First-principles data

[r2SCAN] Ba3AlO4F in Pnma: strongest IR peak position = 752 cm^-1, maximum IR mode intensity = 751 km/mol, infrared intensity sum = 4946 km/mol, frequency of the highest polar LO mode = 807 cm^-1
[r2SCAN] CoN2OSr3 in No. 123: electron effective mass for density of states calculations = 7.6 m_0, effective density of states in the conduction band at 300 K = 5.3e+20 cm⁻³, energy offset of the next same-spin conduction band = 0.95 eV, hole effective mass mh* = 0.59 m_0, m*_DOS,h = 0.71 m_0, valence-band effective DOS at 300 K = 1.5e+19 cm⁻³
[r2SCAN] apatite-type As3FO12Sr5: electron effective mass for density of states calculations = 0.47 m_0, effective density of states in the conduction band at 300 K = 8e+18 cm⁻³, energy separation to the next conduction band = 1.49 eV, hole effective mass mh* = 14 m_0, m*_DOS,h = 12 m_0, valence-band effective DOS at 300 K = 1.1e+21 cm⁻³
[r2SCAN+rVV10] Pnma BaCO3(100) with a P63mc BeO(10-10) overlayer, fit 2: ideal work of separation = 1.21 J/m2, shortest distance across the interface = 1.68 Å, potential step due to the interface dipole = 0.677 eV
[r2SCAN] ScZn6Zr2 in No. 191: plasma energy = 3.98 eV, r.m.s. Fermi speed = 4.41 ×10⁵ m/s, bulk resistivity × electron mean free path = 14.2 ×10⁻¹⁶ Ω m², ωp,min = 3.56 eV, maximum plasma frequency = 4.71 eV, resistivity scaling figure of merit ρλ for the best axis = 9.95 ×10⁻¹⁶ Ω m²
[r2SCAN+rVV10] Fm-3m PbSe(110) with a Pnma P2O5(100) overlayer: ideal work of separation = 0.13 J/m2, shortest distance across the interface = 3.01 Å, potential step due to the interface dipole = -0.11 eV
[r2SCAN with hybrid band edges] amorphous Si0.6Zr0.4O1.71N0.19 on 4H-SiC (remark: a learned potential made the glass; this method failed a lab check: barrier for electrons): conduction band lineup (Si0.6Zr0.4O1.71N0.19 measured from 4H-SiC) = 1.447 eV
[HSE06] Ba2NbSnO6 in P4/mmm: mean density of states in a window of roughly ±0.2 eV centred on EF = 0.105 states/eV per atom, modulus of rigidity (Hill average) = 88.74 GPa, VRH-averaged elastic modulus E = 219.0 GPa, c11 = 295.9 GPa, c12 = 84.97 GPa, c13 = 66.67 GPa
[r2SCAN] MnNi14Sb in No. 123: heat of formation = -0.04 eV atom⁻¹
[r2SCAN+rVV10] Na2TlPbCl6 in R3: calculated bandgap energy = 0.29 eV
[r2SCAN+U+rVV10] Br4CrK2 in No. 123: VB1–VB2 splitting in the spin channel of the VBM = 0.00 eV
[vdW-DF] Ba3SrCd2S6 in Cm: volume per atom = 29.8 A^3/atom
[r2SCAN+rVV10] ordered GaSe0.5S2.5 (001) surface in No. 1 (remark: may be polar): surface energy σ = 0.26 J/m2
[r2SCAN+rVV10] hexagonal GeSb4Te7 in P-3m1: heat of formation = -0.12 eV atom⁻¹ [expt.: formation enthalpy = -135.32 kJ/mol (layered tetradymite-like, 298 K, silver-saturated, extrapolated from 455-505 K, EMF of galvanic cells)]
[rVV10] MoSeTe in No. 164: lowest optical phonon frequency at Γ (imaginary shown as negative) = 20.67 cm^-1
[r2SCAN shifted to the HSE06 gap] ordered Cd0.5Zn0.5O in No. 7: n(0) = 2.20, electronic dielectric constant = 4.84, n at 589 nm = 2.35, zero-frequency electronic birefringence Δn(0) = 0.017, double refraction for 589 nm light = 0.223, direct absorption onset at α = 1 μm⁻¹ = 1.51 eV
[r2SCAN+rVV10] C8H12Ag2FeN4O2S2 in No. 14: ΔE_hull = 355 meV/atom, crystal binding energy relative to isolated atoms = 4.32 eV atom⁻¹, density = 2.47 g/cm3
[r2SCAN+D3(BJ)-ATM] CsI5MgRb2 in No. 71: lowest optical phonon frequency at Γ (imaginary shown as negative) = 25.36 cm^-1, mean electronic dielectric constant ε∞ = 3.023, orientationally averaged refractive index in the long-wavelength limit = 1.739
[PBEsol] Rh3SiZr2 in No. 166: mean density of states in a window of roughly ±0.4 eV centred on EF = 0.705 states/eV per atom
[r2SCAN] EuGe2RhRu in No. 119: Eu magnetic moment = 6.74 μB, Ru magnetic moment = -0.05 μB
[MACE-MPA-0 (machine-learned potential)] AsBa2LaO6 in No. 12: lowest optical phonon frequency at Γ (imaginary shown as negative) = 71.09 cm^-1
[r2SCAN] K2GeCl4F2 in C2/m: magnitude of the Ge quadrupole coupling constant = 23.6 MHz, highest pure quadrupole resonance frequency of germanium = 3.93 MHz, Vzz(Cl) = 17.1 ×10²¹ V/m², electric field gradient asymmetry η at the chlorine nucleus = 0.01, magnitude of the Cl quadrupole coupling constant = 33.8 MHz, highest pure quadrupole resonance frequency of chlorine = 16.9 MHz
[HISS] CaITeTl in No. 160, nanosheet, 2 layers: calculated min. direct gap = 1.379 eV
[r2SCAN+rVV10] ZrTaSe4 in C2/m: exfoliation energy per unit area = 21.6 meV/Å^2, E_exfol/atom = 82 meV/atom, exfoliation energy E_exf referenced to a more stable stacking sequence = 21.9 meV/Å^2, N(EF) of the monolayer = 0.35 per eV per atom, single-layer work function Φ = 5.01 eV
[optPBE-vdW] LiLaPd in P-62m: volume per atom = 22.9 A^3/atom
[r2SCAN] Fe5MoV6 in No. 71: logarithmic volume derivative of the magnetic moment = 2.97, bulk modulus = 120 GPa
[HSE06] CaO4V2 in No. 20: calculated minimum vertical gap between the valence and conduction bands = 2.92 eV [expt.: CaO4V2 (calcium ferrite type, Pnma): optical gap = 0.07 eV (polycrystal, optical conductivity)]
[r2SCAN+rVV10] P-1 HfZrO4(001) [baddeleyite (001)] with a Pca21 ZrO2(100) overlayer: ideal work of separation = 3.47 J/m2, shortest distance across the interface = 2.15 Å, potential step due to the interface dipole = 0.125 eV
[GFN1-xTB (tight binding)] ordered AlP0.75Sb0.25 in No. 38: lowest optical phonon frequency at Γ (imaginary shown as negative) = 26.02 cm^-1
[HSE06] quartz (O2Si) in No. 154, pair made of O-site C and Si-site Zr (C_{O}–Zr_{Si}) (remark: C_O–Zr_Si(-1) has rearranged away from the named sites): transition level ε(0/-1) measured from the VBM = 4.06 eV, transition level ε(0/-1) measured down from the CBM = 3.72 eV
[r2SCAN with HSE06 band edges] BaPd2S4 in No. 11, S-site vacancy (V_{S}), site 2e at 0.8 0.25 0.51: number of unpaired electrons per defect of charge +1 = 1, number of unpaired electrons per defect of charge 0 = 0.00
[r2SCAN] Ag2Ba3Si4 in No. 12: net magnetization = 0.018 T, spin polarization at the Fermi level = -5 %